Crystal  Space group  System  Theory  Remark  Result
Rb2CdZnSb2  P-6m2, no. 187  -  BEEF-vdW  -  V/N 38.4 Å³/atom
Bi2TiO5  Cmc2_1, no. 36  -  DFT (r2SCAN)  -  bulk elastic modulus 39 GPa
Ba8Rh2Au3  C2/m, no. 12  -  DFT (r2SCAN)  -  nearest-neighbour Ba–Rh distance 2.92 Å; nearest-neighbour Ba–Au distance 3.25 Å
Sc2CoZn3  R-3m, no. 166  -  DFT (r2SCAN)  -  magnitude of e²qQ/h at the Co site 23.5 MHz; highest-frequency Co NQR line 5.03 MHz; EFG tensor eigenvalue Vzz for Zn -3.74 ×10²¹ V/m²; EFG asymmetry parameter η at the Zn site 0.39; magnitude of e²qQ/h at the Zn site 11.0 MHz; highest-frequency Zn NQR line 3.22 MHz
PbTe(100) [Fm-3m] on a SrO2(001) [I4/mmm] substrate  -  -  r²SCAN+rVV10 with HSE06 band edges  -  band offset VBM(PbTe) − VBM(SrO2) 1.65 eV; band offset CBM(PbTe) − CBM(SrO2) -2.67 eV
CoZnSb6  C2/m, no. 12  -  r²SCAN+rVV10  -  magnitude of e²qQ/h at the Zn site 3.75 MHz; highest-frequency Zn NQR line 1.02 MHz
ZrHfS3Te  P3m1, no. 156  ε_biax = -1% in the (0001) plane  rVV10  -  frequency of the lowest Γ-point optical mode (negative values denote imaginary frequencies) 17.47 cm⁻¹
CrRuRh2  Pmm2, no. 25  -  DFT (r2SCAN)  -  total magnetic moment per atom 0.00 μB/atom
Co2Pt5Ni5  C2/m, no. 12  v_{Co}^×, 36-atom host supercell, chemical potentials taken from the elemental phases  DFT-PBEsol  -  formation enthalpy 1.64 eV
Zr2Co2Zn  Immm, no. 71  -  DFT (r2SCAN)  -  largest sphere-integrated spin magnetic moment 0.93 μ_B
SeF  P1, no. 1  -  r²SCAN+rVV10  -  n(Se 4p) per atom summed over filled states 3.3; occupied Se 4p band centre relative to the VBM -3.08 eV; n(F 2p) per atom summed over filled states 5.3; occupied F 2p band centre relative to the VBM -5.01 eV
LaTeF  P-6m2  -  PET-OMAD-S (machine-learned potential)  -  frequency of the lowest Γ-point optical mode (negative values denote imaginary frequencies) 98.58 cm⁻¹
dysprosium oxysulfide  P-3m1, no. 164  electrons  hybrid DFT (HSE06)  -  maximum power factor per unit relaxation time (PF/τ) for Seebeck magnitudes ≥ 100 μV/K at 600 K 22 ×10¹⁰ W/(m K² s)
BaSrZnAs2  Cmc21  holes  HSE06+SOC  -  maximum power factor per unit relaxation time (PF/τ) for Seebeck magnitudes ≥ 100 μV/K at 300 K 5.4 ×10¹⁰ W/(m K² s)
AgMgPt2O6  Cmmm  -  DFT (r2SCAN)  -  modulus of rigidity 40.1 GPa; Young modulus 112 GPa; negative ratio of transverse to axial strain 0.40; calculated density 8.92 g/cc; K 185 GPa; universal elastic anisotropy (AU) 22
CeCuPb  P6_3/mmc, no. 194  -  DFT (r2SCAN)  -  total magnetic moment per atom 0.00 μB/atom
Ca2TaVO6  P21/c  -  r²SCAN+U and HSE06  -  position of the strongest infrared absorption band 250 cm⁻¹; intensity of the strongest infrared line 1529 km/mol; total integrated IR intensity 12356 km/mol; highest LO frequency of the IR-active modes 783 cm⁻¹
Rb4K2SbAs  P-6m2, no. 187  -  r²SCAN+rVV10  -  valence-band separation Ev1 − Ev2 0.00 eV
Mg2InRuO6  R3, no. 146  -  DFT (r2SCAN)  -  largest atom-resolved magnetic moment 1.57 μ_B; μ_0M_s 0.00 T; energy of the lowest non-ferromagnetic order relative to the ferromagnetic state -22.3 meV per magnetic atom
HfO2  Pca21  at 300 K  DFT (r2SCAN)  -  median mean free path of heat-carrying phonons 45 nm; median group velocity vg of the heat carriers 3.0 km s⁻¹; median phonon scattering time for heat-carrying modes 13 ps
TiFeGe  Pnma, no. 62  -  DFT (r2SCAN)  -  largest atom-resolved magnetic moment 2.49 μ_B; μ_0M_s 0.55 T; abs(P(EF)) 44 %; energy of the lowest non-ferromagnetic order relative to the ferromagnetic state 44 meV per magnetic atom
SiNF  Pmn2_1, no. 31  electrons  r²SCAN+SOC  -  thermoelectric power at 600 K and a carrier density of 1e+18 cm⁻³ -654 uV/K; thermoelectric power at 600 K and a carrier density of 1e+19 cm⁻³ -456 uV/K; thermoelectric power at 600 K and a carrier density of 1e+20 cm⁻³ -258 uV/K; thermoelectric power at 600 K and a carrier density of 1e+21 cm⁻³ -79 uV/K
barium pentatitanate  P2_1/c, no. 14  -  r²SCANh  -  calculated electronic band gap 4.04 eV
CuAuInAlTe4  I-4  +1.6% biaxial strain in the (110) plane, other dimensions held  optPBE-vdW  -  E_strain 4.700 meV per atom; mean biaxial stress (tension positive) 1.503 GPa
RhSi3P3  P2_1, no. 4  -  DFT (r2SCAN)  signs depend on the cell's orientation  piezoelectric charge coefficient d34 -0.1 pC/N; piezoelectric charge coefficient d36 -0.9 pC/N
rubidium tetratitanate  C2/m, no. 12  -  DFT (r2SCAN)  -  Frohlich constant for electrons 7.03; average LO phonon energy 71 meV
SrLa4Al4TiO15  Cmmm, no. 65  -  DFT (r2SCAN)  -  Frohlich constant for electrons 6.41; average LO phonon energy 71 meV
LaSnF5  C2/c, no. 15  -  DFT (r2SCAN)  -  density of states effective mass for electrons 3.0 m₀; NC (300 K) 1.3e+20 cm⁻³; energy separation between the two lowest conduction bands 0.32 eV; hole mass 2.2 m₀; valence band DOS mass 2.2 m₀; valence band effective density of states Nv at 300 K 8.3e+19 cm⁻³
La2MgIr3As4  P-4m2, no. 115  -  DFT (r2SCAN)  -  absorptive part of the interband relative permittivity at 3 eV 13; absorptive part of the interband relative permittivity at 5 eV 9.1
ScHf2Ir4Zn  R-3m, no. 166  -  DFT (r2SCAN)  -  calculated density 15.8 g/cc
wurtz-stannite Ag2CdGeS4  -  Sr_{Ag}, defect formation energy minimized over growth conditions  r²SCAN with HSE06 band edges  further charges may be stable  ΔEf(q = +1) with the Fermi energy at the VBM 0.25 eV; ΔEf(q = 0) with the Fermi energy at the VBM 1.98 eV; ΔEf(q = -1) with the Fermi energy at the VBM 3.87 eV
KHfS2F  P2_1/m, no. 11  -  DFT (r2SCAN)  -  calculated Eg^dir (with SOC) 2.19 eV